formula; space group; case; theory; remark; axial stress under uniaxial loading (tensile positive) [GPa]
Hf2Mn3Fe; No. 166; uniaxial strain ε = +1% along [0001]; r2SCAN meta-GGA; doubtful; 2.314